DFT results

Formula & Symmetry & Functional & Remark & Magnetic moment [μB/formula unit] \\
\hline
Au7Co & #225 & SCAN+rVV10 & not the ground state & 2.05 \\
CaScPu2O8 & #59 & DFT-r2SCAN & - & 5.00 \\
Lu3SbO6 & #146 & r²SCAN+rVV10 & - & 0.00 \\
VMo2S4 & C2/m & DFT-PBEsol & not the ground state & 1.59 \\
Pb2AlCl7 & #157 & r²SCAN+rVV10 & - & 0.00 \\
Na4In3AlTe8 & P-4 & r²SCAN+rVV10 & - & 0.00 \\
Cs3RuO4 & I4/mmm & DFT-PBEsol & another spin order may be lower & 1.00 \\
BiScO4 & P2/c & HSEsol & - & 0.00 \\
Rb2TlPo6 & #123 & r²SCAN+rVV10 & - & 0.00 \\
CdFeI4 & I-4 & r²SCAN+rVV10 & - & 0.00 \\
BaOs4As12 & Im-3 & DFT-r2SCAN & - & 0.00 \\
RuInF6 & #166 & HISS & not the ground state & 3.00 \\
AgNiPdO4 & Imma & r²SCAN+U & - & 1.00 \\
CeN & Fm-3m & DFT-HSE06 & - & 1.0 \\
Co3CdN & #221 & DFT-PBE & - & 3.27 \\
AgGe2SbTe4 & #166 & DFT-r2SCAN & - & 0.00 \\
Ba2LaCu3O7 & #47 & DFT-r2SCAN & - & 0.00 \\
Tl3PO4 & #173 & DFT-r2SCAN & - & 0.00 \\
ZrNbFeCoSnTe & #160 & r²SCAN+rVV10 & - & 0.00 \\
CaPdCoP2 & #119 & optB88-vdW & - & 0.00 \\
Li3MnPtO6 & #5 & DFT-r2SCAN & - & 2.00 \\
LiNi4Cu7 & #2 & DFT-r2SCAN & - & 0.00 \\
Mg2Pt & #70 & DFT-r2SCAN & - & 0.00 \\
Mn2HfMoO6 & R3 & r²SCAN+U & - & 2.0 \\